Computed values

1. orthorhombic Ba₂CuO₃ (space group Immm, #71), +0.5% uniaxial strain along [001]: r2SCAN distance from copper to the furthest atom in its first coordination sphere 2.055 Å, strain averaged over the two transverse directions -0.167 %